Task: estimate the r2SCAN result for amorphous Co62Fe19B14Si5 (remark: a learned potential made the glass; this method failed its lab check).
Answer: phonon thermal conductivity at room temperature 0.96 W/m-K

Q: What does r2SCAN give for amorphous cobalt-molybdenum-boron-phosphorus alloy (69 at.% Co, 6 at.% Mo, 5 at.% B and 20 at.% P) (remark: a learned potential made the glass; this method failed its lab check)?
A: The phonon thermal conductivity at room temperature is 0.80 W/m-K.

Q: What does r2SCAN give for amorphous Co36Fe36B19.2Si4.8Nb4 (remark: a learned potential made the glass; this method failed its lab check)?
A: The phonon thermal conductivity at room temperature is 0.90 W/m-K.

Task: estimate the r2SCAN result for amorphous Co73Nb16Si11 (remark: a learned potential made the glass; this method failed its lab check).
Answer: phonon thermal conductivity at room temperature 0.84 W/m-K

Task: estimate the r2SCAN result for amorphous Fe66B18Zr16 (remark: a learned potential made the glass; this method failed its lab check).
Answer: phonon thermal conductivity at room temperature 0.72 W/m-K